First-principles data

Task: estimate the r²SCAN+D3(BJ) result for Sc2S in P4/nmm.
Answer: cell volume V 120.6 Å³ and number of formula units Z 2

Q: What does EAM (force field) give for AgAl in Pmmn (remark: doubtful: it relaxed to a cell whose proportions differ from the given one's by over 8%)?
A: The unit cell volume is 66.77 Å³ and the number of atoms in the cell is 4.

Task: estimate the r2SCAN result for Li3Nb2N4 in R-3m.
Answer: unit-cell volume (hexagonal axes, Z = 3) 263.5 Å³

Q: What does PBE+D3(BJ) give for TaSnSe4 in P2/m?
A: The volume of the unit cell is 145.3 Å³, the number of formula units Z is 1 and the volume per atom is 24.21 Å³.

Task: estimate the CAM-B3LYP result for MgHg2Se2Te in Imm2.
Answer: cell volume (12 atoms) 366.5 Å³ and volume per atom 30.54 Å³

Task: estimate the r²SCAN+SOC result for Ga2AlNAs2 in P3m1.
Answer: unit cell volume (Z = 1) 113.2 Å³

Q: What does PBEsol give for Nb2O5 in Pmm2?
A: The cell volume V is 172.2 Å³, the number of formula units Z is 2 and the volume per atom is 12.30 Å³.

Task: estimate the r2SCAN result for ZrAl3-type Pd3Tl in I4/mmm.
Answer: conventional cell volume (Z = 4) 264.5 Å³